* Y5BiTe5 in C2/m: r2SCAN+rVV10 resistivity times mean free path along worst axis 35.6 ×10⁻¹⁶ Ω m²
* SnGeS3 in R-3, #148: r2SCAN+rVV10 (remark: doubtful: it relaxed to a cell whose proportions differ from the given one's by over 8%) mean electron effective mass 0.76 electron masses
* LaNiSi2 in R-3m, #166, same cell size and shape as SrNiSi2: HISS density of states within about 0.2 eV of the Fermi level 0.304 states/eV per atom, mean Fermi velocity 7.344 10⁵ m/s
* a-Si39.3Mg3O10.4N47.4: r2SCAN+rVV10 (remark: a learned potential made the glass; this method failed its lab check; its conductivities tend to be low) Allen-Feldman thermal conductivity (100 K) 0.475 W/(m K), Allen-Feldman thermal conductivity (150 K) 0.772 W/(m K), Allen-Feldman thermal conductivity (200 K) 1.00 W/(m K), Allen-Feldman thermal conductivity (250 K) 1.17 W/(m K), Allen-Feldman thermal conductivity (400 K) 1.48 W/(m K), Allen-Feldman thermal conductivity (500 K) 1.59 W/(m K)
* Ce2SeCl2 in R-3m, #166: r2SCAN+rVV10 states at the Fermi level per eV per atom of its element (Ce 5d) 0.64, states at the Fermi level per eV per atom of its element (Ce 4f) 0.93, states at the Fermi level per eV per atom of its element (Se 4p) 0.026, states at the Fermi level per eV per atom of its element (Cl 3p) 0.021
* SrSn2As2(0001) (R-3m) with a PdCoO2(0001) (R-3m) overlayer: r2SCAN+rVV10 work of separation 2.59 J/m², shortest distance across 2.48 Å, contact potential 0.73 eV
* Fm-3m SrS(100) on P-4m2 InGaAs2(100) [zincblende (110)]: r2SCAN+rVV10 with HSE06 band edges valence offset (film less substrate) -1.11 eV, conduction offset (film less substrate) 1.74 eV
* KReO4 in I4_1/a, #88: r2SCAN distance to the next valence band 0.00 eV
* Na2MgSiO4 in Pc, #7: r2SCAN powder d 0.22 pm/V, largest d with pump and harmonic polarised alike 0.43 pm/V, Miller ratio 0.076 pm/V
* Rb2Te3 in Pnma, #62, bromine substituting for tellurium (Br_Te), Wyckoff position 4c at (0.01, 0.25, 0.7), growth conditions giving the defect its lowest formation energy: r2SCAN+rVV10 with HSE06 band edges formation energy with Fermi level in mid gap 0.86 eV
* SrPb2Te2Se in Immm, #71: AK13 hole mass (harmonic mean over directions) 0.252 m_e
* GeO2(101) (P4_2/mnm) with an YSi(001) (Cmcm) overlayer, fit 2: r2SCAN+rVV10 (remark: this method failed a lab check: work of separation) work of separation 2.25 J/m²
* Y6Ag2Zn in Immm: r2SCAN states at the Fermi level 0.94 per eV per atom
* Y2Pd in I4/mmm: r2SCAN mean Bader basin volume (Pd) 31.3 Å³
* TaNbVMo in Imm2, #44: r2SCAN resistivity times mean free path along worst axis 12.0 ×10⁻¹⁶ Ω m², spin polarisation of current 8 %
* Nb2CuSi2 in P4/mbm, #127, spin-orbit: if heavy: isotropic Eliashberg theory in r2SCAN superconducting temperature by isotropic Eliashberg theory in r2SCAN, with any correction for spin-orbit coupling 10.7 K
* Ni5Zn2Sb in I4/mmm, #139: r2SCAN interband ε2 (3 eV) 8.3, interband ε2 (5 eV) 10
* Na3AuH4 in Pmn2_1, #31: r2SCAN shifted to the HSE06 gap refractive index at long wavelengths 2.03, electronic permittivity 4.12, refractive index at 589 nm 2.17, birefringence at long wavelengths 0.072, birefringence at 589 nm 0.115, Abbe number 9.4
* Ta2O5 in Cm, #8: r2SCAN + SOC valence spin splitting 5 meV, conduction spin splitting 62 meV
* KPb2P5O15 in Pc: r2SCAN electron mass (at 24° from the normal to the bc plane) 0.88 m_e, electron mass (at 4° from [10−1]) 1.1 m_e, electron mass (along b) 3.3 m_e
* Ca5TiSn4(BO3)10 in P-1, #2: r2SCAN mean Bader basin volume (Ca) 11.9 Å³, mean Bader basin volume (Ti) 6.8 Å³, mean Bader basin volume (Sn) 9.6 Å³, mean Bader basin volume (B) 1.5 Å³, mean Bader basin volume (O) 14.2 Å³
* MgCd2SeTe2 in Cm: LDA mean electron effective mass 0.08 electron masses
* BaPd(PO4)2 in C2/m, #12, oxygen vacancy (V_O), 4i site at (0.32, 0, 0.88): HSE06 (remark: further charges may be stable) transition level above valence band (+2/+1) 0.68 eV, transition level below conduction band (+2/+1) 1.93 eV
* LiCaAsO4 in P31c, (10-11) surface: r2SCAN surface energy 0.78 J/m²